DFT results

Q: What does HSE give for BaInAlGe2 in P3m1?
A: The lowest zone-center optical phonon frequency (negative if imaginary) is 52.33 cm-1.

Q: What does r²SCAN give for triclinic ZnBeAlSi2N5 in P1?
A: The theoretical density is 3.96 g/cm^3 and the cohesive energy (E_coh) is 5.45 eV atom⁻¹.

Q: What does r2SCAN+rVV10 give for monoclinic C2H5N3S2 in P21?
A: The energy separation between the two highest valence bands is 0.00 eV.

Q: What does r²SCAN give for tetragonal TaCo3In2 in P4/mmm?
A: The Ta-site V_zz is 17.3 ×10²¹ V/m², the tantalum electric field gradient (EFG) asymmetry parameter is 0.00, the Ta quadrupolar coupling constant C_Q (absolute value) is 1326 MHz, the max. NQR freq. (Ta) is 284 MHz, the In-site V_zz is -4.67 ×10²¹ V/m² and the indium electric field gradient (EFG) asymmetry parameter is 0.00.

Task: estimate the r²SCAN result for Sr2NpVO6 in P21/c.
Answer: electron DOS mass m_de 4.4 m_e, effective density of states at the conduction band edge at 300 K 2.3e+20 cm^-3, energy separation to the next conduction band of the same spin 0.00 eV, separation between the spin-up and spin-down conduction band minima 0.69 eV, m_h* 1.4 m_e and hole DOS mass m_dh 1.7 m_e

Q: What does BLYP give for scheelite SrWO4?
A: The optical permittivity ε_opt is 3.35.

Task: estimate the r2SCAN+rVV10 result for monoclinic Tl2AgUSe4 in P2/m.
Answer: U-projected spin moment magnitude from a calculation with spin-orbit coupling 1.30 μB

Q: What does r²SCAN give for trigonal SrAlGeH (11-20) in P3m1?
A: The specific surface energy is 0.96 J/m2.

Q: What does r2SCAN+rVV10 with HSE06 band edges give for F-43m TiNiSn(110) on Pnma Sb2Se3(100)?
A: The valence band offset (TiNiSn relative to Sb2Se3) is 0.20 eV and the conduction band offset (TiNiSn relative to Sb2Se3) is -0.54 eV.

Q: What does r²SCAN give for Y on Hf's site next to Y on Hf's site in HfO2 in Pca21?
A: The transition level (−2/0) above E_v is 0.09 eV.

Task: estimate the r²SCAN result for orthorhombic BaSrAgGe3 in Fmmm.
Answer: volume-normalized absorption cross section of a small nanosphere in water (400–700 nm) 12 μm²/μm³ and volume-normalized absorption cross section of a small nanosphere in water (700–1350 nm) 5.6 μm²/μm³

Task: estimate the r²SCAN result for Na2ZnPt2O6 in C2/m.
Answer: mean Bader charge on sodium atoms 0.88 e, mean Bader charge on zinc atoms 1.32 e, mean Bader charge on platinum atoms 1.54 e and mean Bader charge on oxygen atoms -1.03 e

Task: estimate the the study of doping limits (r2SCAN, against HSE06's band edges) result for CdGeO3 ilmenite in R-3.
Answer: n-type pinning energy below the CBM -0.70 eV and Fermi-level limit for hole doping, measured upward from the top of the valence band 1.36 eV

Q: What does r²SCAN give for In8P3Sb5 in C222?
A: The mean atomic volume is 25.0 Å³ per atom.

Task: estimate the r²SCAN result for alpha-Ti3SiC2.
Answer: CIELAB lightness 77, a* coordinate in CIELAB color space 0.00, CIELAB b* (+ yellow, − blue) 2 and chroma C* 2

Q: What does r²SCAN give for trigonal AlSiCN in P3m1 (+2.4% isotropic strain within the (0001) plane)?
A: The mean atomic volume is 10.8 Å³ per atom.

Task: estimate the r2SCAN+rVV10 result for BaCoSn in P4/nmm.
Answer: N_5d(E_F) of Ba in states/(eV·Ba atom) 0.83, N_3d(E_F) of Co in states/(eV·Co atom) 0.51, N_5s(E_F) of Sn in states/(eV·Sn atom) 0.013 and N_5p(E_F) of Sn in states/(eV·Sn atom) 0.47

Q: What does r²SCAN give for Ba5Zn2In in I4/mcm?
A: The density of states at the Fermi level is 0.58 per eV per atom.

Q: What does r²SCAN give for LaIn7 in Fm-3m?
A: The unscreened free-carrier plasma energy ħω_p is 6.07 eV, the energy of the lowest plasmon mode is 11.39 eV, the localised surface plasmon Q factor (−ε_1/ε_2) for 633 nm light is 1.4, the solar absorptivity of the opaque material is 20 %, the light transmittance τ_v of a 10 nm layer is 19 % and the interband ε_2 averaged over 800–2500 nm is 69.

Q: What does r2SCAN+U give for tetragonal K2WF6 in P42/mnm?
A: The energy above the hull (EAH) is 10 meV atom⁻¹ and the theoretical density is 3.67 g/cm^3.

Q: What does GGA-PBEsol give for In-site Ag (9-fold site) in monoclinic Sr2In3 in C2/m (1 of 18 replaced)?
A: The average DOS within approximately ±0.4 eV of the Fermi level is 0.742 states/eV per atom.

Task: estimate the HSE06 with spin–orbit coupling result for hole transport in orthorhombic La3TaO7 in Cmmm.
Answer: absolute Seebeck coefficient S(T = 900 K) at doping level N = 1e+18 cm⁻³ 830 uV/K, absolute Seebeck coefficient S(T = 900 K) at doping level N = 1e+19 cm⁻³ 631 uV/K, absolute Seebeck coefficient S(T = 900 K) at doping level N = 1e+20 cm⁻³ 433 uV/K and absolute Seebeck coefficient S(T = 900 K) at doping level N = 1e+21 cm⁻³ 238 uV/K

Task: estimate the r²SCAN result for tetragonal Na4PuMo4O16 in I41/a.
Answer: total magnetic moment per atom 0.00 μB per atom

Q: What does r²SCAN give for tetragonal Sc4MgRh5 in P4/mmm?
A: The width of the photon-energy range with hyperbolic dispersion is 0.00 eV and the interband ε_2 averaged over 800–2500 nm is 43.